At the r2SCAN with HSE06 band edges level, the La_Ba defect in BaN2Zr (space group P4/nmm) (in the growth that favours it most) (remark: further charges may be stable) shows a defect formation energy at the valence band maximum (q = +1) of -1.77 eV.
According to r2SCAN+rVV10 with HSE06 band edges, the Sb_i defect in AlInSb2 (space group R3m) (in the growth that favours it most) has a defect formation energy at the valence band maximum (q = +1) of 2.50 eV, a defect formation energy at the valence band maximum (q = 0) of 2.82 eV, a defect formation energy at the valence band maximum (q = -1) of 3.39 eV and a defect formation energy at the valence band maximum (q = -2) of 5.24 eV.